DFT results

According to SevenNet-0+D3(BJ) (machine-learned potential), C9Cl5N [No. 2] (remark: without LO-TO splitting) has a highest-frequency Γ mode without LO–TO splitting of 2123 cm^-1.

At the PET-MAD-S 1.6 (machine-learned potential) level, Sn6SiC [P3m1] (remark: without LO-TO splitting) shows a highest-frequency Γ mode without LO–TO splitting of 544 cm^-1.